tetragonal CoPt(001)/double perovskite Ca3WO6(010) junction by r²SCAN+rVV10 => minimum interfacial distance 1.91 Å, interface dipole potential step ΔV 0.89 eV
antifluorite Rh2P(110)/orthorhombic LaAsTe(100) junction by r²SCAN+rVV10 => minimum interfacial distance 2.38 Å, interface dipole potential step ΔV 2.50 eV
cubic YIr2(111)/monoclinic ZnSiO3(100) junction by r²SCAN+rVV10 => minimum interfacial distance 2.26 Å
hexagonal Zr(0001)/monoclinic In2Ge2O7(110) junction by r²SCAN+rVV10 => minimum interfacial distance 2.08 Å, interface dipole potential step ΔV -0.337 eV
trigonal HfTe2(0001)/rhombohedral Bi2GeTe4(0001) junction by r²SCAN+rVV10 => minimum interfacial distance 3.69 Å
Fm-3m TiC(100) on Fm-3m PbTe(100) by r²SCAN+rVV10 => minimum interfacial distance 2.17 Å
cubic V3Sn(111)/rhombohedral CsICl2(01-12) junction by r²SCAN+rVV10 => minimum interfacial distance 2.33 Å, interface dipole potential step ΔV -0.593 eV
hexagonal Hf(0001)/monoclinic Nb2O5(100) junction by r²SCAN+rVV10 => minimum interfacial distance 2.00 Å, interface dipole potential step ΔV -0.64 eV
Fm-3m Ag(100) on Ibam SiSe2(110) by r²SCAN+rVV10 => minimum interfacial distance 2.74 Å, interface dipole potential step ΔV 0.447 eV
monoclinic HfTe3(001)/monoclinic XeF4(10-2) junction by r²SCAN+rVV10 => minimum interfacial distance 3.33 Å, interface dipole potential step ΔV -0.63 eV
orthorhombic CoGe2(110)/hexagonal NbSe2(0001) junction by r²SCAN+rVV10 => minimum interfacial distance 2.29 Å, contact potential difference (CPD) -1.22 eV
tetragonal CoGa3(001)/orthorhombic In4Te3(010) junction by r²SCAN+rVV10 => minimum interfacial distance 2.56 Å, interface dipole potential step ΔV 0.35 eV
fcc Cu(110)/cubic Tl2PtCl6(110) junction, coincidence cell 3 by r²SCAN+rVV10 => minimum interfacial distance 2.34 Å, interface dipole potential step ΔV -0.931 eV
face-centered cubic Pt(110)/cubic Si(110) junction, coincidence cell 4 by r²SCAN+rVV10 => minimum interfacial distance 2.24 Å, interface dipole potential step ΔV 0.528 eV
hexagonal GaN(10-10)/trigonal SiO2(10-10) junction by r²SCAN+rVV10 => minimum interfacial distance 1.79 Å
tetragonal Pb2ZrTiO6(100) [perovskite (110)]/cubic CsPbF3(110) junction by r²SCAN+rVV10 => minimum interfacial distance 2.09 Å
B2 NdZn(100)/tetragonal WO3(001) junction by r²SCAN+rVV10 => minimum interfacial distance 2.14 Å, interface dipole potential step ΔV -2.98 eV
cubic GaP(100)/cubic AlP(100) junction, coincidence cell 2 by r²SCAN+rVV10 => minimum distance across the interface 2.36 Å, interfacial dipole shift 0.00 eV
cubic SrTl(110)/orthorhombic SrSnO3(001) junction by r²SCAN+rVV10 => minimum interfacial distance 2.47 Å, interface dipole potential step ΔV -0.98 eV
P42/mnm RuO2(100) on Ia-3 Dy2O3(110) by r²SCAN+rVV10 => minimum interfacial distance 1.92 Å, interface dipole potential step ΔV 2.37 eV
tetragonal ZnSiAs2(100)/cubic AlP(100) junction, coincidence cell 2 by r²SCAN+rVV10 => minimum distance across the interface 2.31 Å, interfacial dipole shift -0.43 eV
Fd-3m NdPt2(100) on I-4 ZnGa2Se4(100) by r²SCAN+rVV10 => minimum interfacial distance 2.49 Å, interface dipole potential step ΔV -2.60 eV
cubic Ni3Ge(100)/triclinic HfZrO4(001) [baddeleyite (001)] junction by r²SCAN+rVV10 => minimum interfacial distance 1.90 Å, interface dipole potential step ΔV 0.35 eV